Calculated properties

formula	symmetry	functional	result
Bi2Te3-type In2Te3	R-3m	r²SCAN+rVV10	density of states at the Fermi energy including spin-orbit interaction 0.24 per eV per atom
Ba₂PtAuZn	#11	DFT (r2SCAN)	density of states at the Fermi energy including spin-orbit interaction 0.63 per eV per atom
Sr₃CaPt	#15	r²SCAN+rVV10	density of states at the Fermi energy including spin-orbit interaction 0.56 per eV per atom
Sn₅Sb₄Se	#139	r²SCAN+rVV10	density of states at the Fermi energy including spin-orbit interaction 0.38 per eV per atom
BaAuZn₂Ga	#107	DFT (r2SCAN)	density of states at the Fermi energy including spin-orbit interaction 0.48 per eV per atom
Mg5Au2Ga	Pbam	DFT (r2SCAN)	density of states at the Fermi energy including spin-orbit interaction 0.24 per eV per atom
V₆WCr₂	#2	DFT (r2SCAN)	density of states at the Fermi energy including spin-orbit interaction 1.01 per eV per atom; atomisation energy per atom including spin-orbit effects 4.69 eV atom⁻¹
VPd₆Pt₂	#69	DFT (r2SCAN)	density of states at the Fermi energy including spin-orbit interaction 0.99 per eV per atom
Pd₄AuHgAs	#123	DFT (r2SCAN)	density of states at the Fermi energy including spin-orbit interaction 0.20 per eV per atom
LaPdSn5	P4/mmm	DFT (r2SCAN)	density of states at the Fermi energy including spin-orbit interaction 0.54 per eV per atom